First-principles data

According to r²SCAN with HSE06 band edges, a N_{Te} center in MgCu2SiTeSe3 (Cm, No. 8) has a transition level above valence band (0/-1) of 0.08 eV and a transition level below conduction band (0/-1) of 1.70 eV. At the r²SCAN level, intermetallic Ca3Pd6In2 (Im-3m, No. 229) shows a plasma frequency of 3.26 eV, a rms Fermi velocity of 4.67 ×10⁵ m/s and a resistivity times mean free path of 23.0 ×10⁻¹⁶ Ω m². According to r²SCAN+rVV10, Al5Sb4P (C2, No. 5) has a computed least direct gap of 1.33 eV. According to r²SCAN, MgZrN2 (magnesium zirconium nitride) (R-3m, No. 166) has a nearest neighbours (Zr–N) of 2.22 Å and a nearest neighbours (Mg–N) of 2.29 Å. At the r²SCAN with HSE06 band edges level, a V_{Rh} center in arsenopyrite-type RhSb2 (in the growth that favours it most) (remark: further charges may be stable) shows a formation energy with Fermi level in mid gap of 2.47 eV. At the r²SCAN level, K2Os3VO12 (potassium osmium vanadium oxide) (Cm, No. 8) shows a net moment of 0.00 μB per atom. At the r²SCAN level, CaNiF6 (calcium nickel fluoride) (R-3, No. 148) (+3.6% biaxial strain in the (11-20) plane) shows an onset of strong absorption (10 per μm) of 2.845 eV, an extinction coefficient at 589 nm of 0.004, a refractive index at 193 nm of 0.040 and an extinction coefficient at 193 nm of 0.218. According to AM05, a neutral Sb vacancy (site 4 of 6) in In4GaAlSb6 (P3m1) (36-atom cell) has a computed gap between filled and empty levels of 0.000 eV. At the r²SCAN level, Fe2LaGeSi (I4mm, No. 107) shows a site moments (Fe) of 2.76 μB, a site moments (Ge) of -0.07 μB and a site moments (Si) of -0.07 μB. At the HSE03 level, an atomically thin sheet of Sb2SSe2 (two layers, parallel, Se over Se) shows a computed smallest direct gap of 0.829 eV. At the r²SCAN level, Ca4Th3UN8 (calcium thorium uranium nitride) (R-3m, No. 166) shows a states at the Fermi level of 0.31 per eV per atom. According to HSE, Li2PtH6 (lithium platinum hydride) (Fm-3m, No. 225) has a computed band gap of 3.93 eV. According to r²SCAN+rVV10, In2SeS2 (I4_1md, No. 109) has a vibrational free energy (50 K) of 31 meV/atom, a vibrational free energy (100 K) of 25 meV/atom, a vibrational free energy (200 K) of 1 meV/atom, a vibrational free energy (298 K) of -32 meV/atom, a vibrational free energy (600 K) of -178 meV/atom and a vibrational free energy (1000 K) of -430 meV/atom. According to r²SCAN+U, PbNiCo3O8 (lead nickel cobalt oxide) (C2/m, No. 12) has a net moment of 0.00 μB per atom. According to r²SCAN, HfTiGa2 (P4/mmm) has a net moment of 0.00 μB per atom. At the r²SCAN level, scheelite-type PrAsO4 (at 300 K) shows a lattice thermal conductivity (a) of 9.1 W/(m K), a lattice thermal conductivity (b) of 9.1 W/(m K) and a lattice thermal conductivity (c) of 6.6 W/(m K). At the r²SCAN level, intermetallic VNi3Pt6 (P2_1/m, No. 11) shows a volume of 13.9 Å³ per atom. At the PBEsol+SOC level, intermetallic LaNdRh4Pt6 (Immm, No. 71) shows a density of states within about 0.4 eV of the Fermi level of 1.230 states/eV per atom, a largest spin moment on one atom of 2.878 μB and a largest orbital moment on one atom, in size of 1.885 μB. According to HSE, CeBr3Cl (Imma, No. 74) has a computed least direct gap of 1.96 eV, a computed band gap with spin-orbit coupling of 1.83 eV and a computed least direct gap with spin-orbit coupling of 1.83 eV. At the r²SCAN+D4 level, BaLi2SiS4 (I-42m, No. 121) shows a lowest optical phonon at the zone centre (negative if imaginary) of 95.67 cm⁻¹, a mean electronic relative permittivity of 4.302, a long-wavelength refractive index (mean over directions) of 2.074 and a birefringence (extraordinary less ordinary index) of 0.016. At the r²SCAN level, intermetallic BaCa (Fd-3m, No. 227) shows a Drude plasma energy (mean over directions) of 1.926 eV and a resistivity times mean free path, ρλ (mean over directions) of 44.70 10⁻¹⁶ Ω m². At the HSE level, intermetallic CaPt3Cu2 (P6/mmm, No. 191) shows a volume of 17.1 Å³ per atom. At the r²SCAN+U level, CrWO4 (chromium tungsten oxide) (Cmmm, No. 65) shows an other spins edge below the valence band top of 0.31 eV and an other spins edge above the conduction band bottom of 0.48 eV. At the OFR2 level, Ca2MgH6 (calcium magnesium hydride) (P-3m1, No. 164) shows a computed band gap of 2.28 eV. At the r²SCAN+rVV10 level, the cinnabar-type HgTe(10-10) surface (Te termination above Hg, from the bulk band edges) shows a surface ionization energy of 4.93 eV. When HgTe (F-43m) is measured, the surface ionisation energy is 5.5 eV (photoelectric threshold). According to GGA-PBEsol, a neutral V_{Fe} center in Fe2Sr2OSe2F2 (I4/mmm, No. 139) (36-atom cell) has a density of states within about 0.4 eV of the Fermi level of 0.465 states/eV per atom, a spin polarisation near the Fermi level of -28.51 %, a net spin moment of the cell of 26.44 μB and a largest spin moment on one atom of 3.235 μB. At the HSE level, Cs2YMg3F12 (cesium yttrium magnesium fluoride) (R-3m, No. 166) shows a computed gap of one spin of 9.18 eV. At the LDA (VWN) level, OII-HfO2 (+2% uniaxial strain along [010]) shows a computed band gap of 3.54 eV. As measured, unstrained HfO2 (phase not stated) has a band gap of 6.07 eV. At the r²SCAN level, LuPtSi2 (lutetium platinum silicide) (Cmcm, No. 63) shows a spin polarisation of the current, negative for the minority spin of 0.00 %, a lowest plasma frequency of any direction of 3.48 eV, a highest plasma frequency of any direction of 5.62 eV, a resistivity times mean free path of 16.8 10⁻¹⁶ Ω m², a resistivity times mean free path, along the best axis of 12.0 10⁻¹⁶ Ω m² and a resistivity times mean free path, along the worst axis of 27.9 10⁻¹⁶ Ω m². According to r²SCAN+rVV10, C11H18Cl3N3O3 (Pc) has a mean Bader basin volume (C) of 7.2 Å³, a mean Bader basin volume (H) of 5.5 Å³, a mean Bader basin volume (O) of 17.4 Å³, a mean Bader basin volume (N) of 13.0 Å³ and a mean Bader basin volume (Cl) of 30.6 Å³. At the mBEEF level, TiP-type HfAs (+3% biaxial strain in the (0001) plane, other dimensions held) shows a density of states within about 0.2 eV of the Fermi level of 0.331 states/eV per atom. According to r²SCAN+U, Mn3Si3O10 (C2/c, No. 15) has a hole mass (along b) of 11 m_e.